Calculated properties

r²SCAN with HSE06 band edges run on Cs3Y(PO4)2 [P21], Cs vacancy, site 2a at 0.01 0 0.3 (remark: further charges may be stable) finished: zero-phonon line for electron capture in charge state 0 = 4.73 eV, Franck-Condon shift dFC for capture of an electron by a center of charge 0 = 1.24 eV, mean energy of the phonons coupled to electron capture by a center of charge 0 = 74 meV, classical ΔEb for nonradiative electron capture at charge 0 = 2.46 eV, emission peak energy for radiative electron capture in charge state 0 = 3.49 eV, PL FWHM (300 K, electron capture, initial charge 0) = 0.76 eV
r²SCAN+U run on monoclinic Na2MnF5 [#14] finished: net magnetic moment μ = 0.00 μB/atom
r²SCAN run on Sr2CuO3 [Immm], (101) surface, ending in Sr over O (remark: The ionisation energy lies outside the usual range, so it may be wrong) finished: Δz of surface Sr (positive away from the slab center) = -0.20 Å
r²SCAN run on monoclinic La8N5 [#12] finished: calculated energy gap = 0.00 eV
r²SCAN with HSE06 band edges run on orthorhombic ZrO2 [#29], interstitial Mg (Mg_i) (remark: further charges may be stable) finished: number of unpaired electrons (q = +2) = 0.00, number of unpaired electrons (q = +1) = 1
SevenNet-l3i5 (machine-learned potential) run on tetragonal Ta5W4Ru [#123] finished: volume = 16.8 Å^3/atom
rVV10 run on GaSc3Se3Te3 [Pm] finished: volume = 28.4 Å^3/atom
r²SCAN run on tetragonal Na3AuO2 [#136] finished: G = 17.1 GPa, Young's modulus of elasticity = 45.6 GPa, Poisson's ratio ν = 0.33, D_calc = 4.65 g cm⁻³, hydrostatic bulk modulus = 44.3 GPa, A^U = 2.5
HSE06 run on LuScAsTe [R3m] finished: lowest q = 0 optical phonon frequency ν_opt (minus sign if imaginary) = 106.7 cm-1
r²SCAN run on NaCl-type ScS finished: D_calc = 3.62 g cm⁻³, cohesive energy = 5.60 eV per atom, electronic DOS g(EF) = 0.512 per eV per atom; vs experiment: density = 3.66 g/cm³ (x-ray)
HSE06 run on monoclinic K2(OH)Br [#11] finished: calculated minimum direct energy gap = 5.17 eV, calculated band gap including spin-orbit coupling = 5.16 eV
GGA-PBEsol run on MgSc4Co5 [P4/mmm], on the lattice of MgV4Co5 finished: reflectance (589 nm) = 48.02 %, RI at 589 nm = 2.684, optical extinction coefficient at a wavelength of 589 nm = 2.662, RI at 193 nm = 1.361, optical extinction coefficient at a wavelength of 193 nm = 2.925
r²SCAN run on tetragonal Cu2ZnBr4 [#111], under 4.5 GPa finished: lowest q = 0 optical phonon frequency ν_opt (minus sign if imaginary) = 41.78 cm-1
r²SCAN run on orthorhombic RbGd2CuSeS3 [#63], 155Gd Mössbauer spectroscopy finished: gadolinium isomer shift δIS (rel. to source in SmPd3 matrix) = 0.56 mm/s, Gd quadrupole coupling constant = 1.39 mm/s, Vzz(Gd) = 3.15 ×10²¹ V/m², Gd-site field-gradient asymmetry parameter = 0.23
HSE06 run on sulvanite-type Cu3VSe4, interstitial H (H_i) finished: (+/0) CTL above the VBM = 0.36 eV, (+/0) CTL below the CBM = 1.37 eV, (0/-) CTL above the VBM = 1.61 eV, (0/-) CTL below the CBM = 0.12 eV
r²SCAN run on monoclinic CuPO4 [#15] finished: mean Bader atomic volume of copper = 10.6 Å3, mean Bader atomic volume of phosphorus = 2.8 Å3, mean Bader atomic volume of oxygen = 15.1 Å3
r²SCAN+rVV10 with HSE06 band edges run on La2MgZnTe5 [Cmc21], Li on Zn's site, in the growth that favours it most finished: formation energy at the VBM for charge state 0 = 0.94 eV, formation energy at the VBM for charge state -1 = 0.96 eV
r²SCAN run on monoclinic B3NPAs [#8] finished: density of electronic states g(E) within roughly 0.2 eV on either side of the Fermi level = 0.074 states/eV per atom
r²SCAN+rVV10 run on rhombohedral ScMoO2 [#166] finished: volume = 12.5 Å^3/atom
r²SCAN run on TaMo6 [R-3], (11-20) surface, 17.6 Å film finished: surface energy = 3.29 J m⁻²
r²SCAN run on tetragonal Sr2CaPd2 [#127] finished: resistivity × MFP, worst axis = 73.4 ×10⁻¹⁶ Ω m²
r²SCAN run on orthorhombic Ba4In6O13 [#45] (remark: signs depend on the cell's orientation) finished: r23 (ionic) = 1.19 pm/V, r42 (ionic) = 0.57 pm/V, r33 (ionic) = -1.48 pm/V, r51 (ionic) = 0.38 pm/V, r13 (ionic) = 0.33 pm/V
r²SCAN run on Li31MnO8SeCl15 [P4mm] finished: bulk elastic modulus = 43 GPa
r²SCAN + spin-orbit coupling run on orthorhombic In2S3 [#55] finished: spin-orbit-induced spin splitting in the valence band = 0.00 meV, linear-in-k valence-band spin-splitting parameter = 0.00 eV Å, conduction-electron spin splitting = 0.00 meV, conduction-band spin-splitting constant α = 0.00 eV Å
r²SCAN run on quartz (SiO2) [#154], vacancy on the Si sublattice (V_Si) finished: metastable (0/-) CTL above the VBM = 3.29 eV
HSE06 run on trigonal SnSiC [#164], same cell size and shape as GeSiC finished: lowest q = 0 optical phonon frequency ν_opt (minus sign if imaginary) = 28.02 cm-1
r²SCAN run on monoclinic Sr2Pd2In [#15] finished: stiffness matrix element C46 = 3.8 GPa
HSE06 run on CaGa2H2 [P-3m1] finished: calculated energy gap = 0.00 eV
r²SCAN+rVV10 run on PdGeS3 [Cmc21] finished: band center ε_3p − E_VBM of occupied S states = -3.67 eV
r²SCAN run on rhombohedral SrTaF6 [#166] finished: effective mass of electrons in the (001) plane = 16 mₑ, c-axis electron effective mass = 14 mₑ
r²SCAN+U run on triclinic Na4NiPoO6 [#2] finished: μ_Ni = 1.70 Bohr magnetons
r²SCAN run on hexagonal Zr2Rh3Al [#194] finished: mean Bader charge on zirconium atoms = 1.54 e, mean Bader charge on rhodium atoms = -1.61 e, mean Bader charge on aluminum atoms = 1.74 e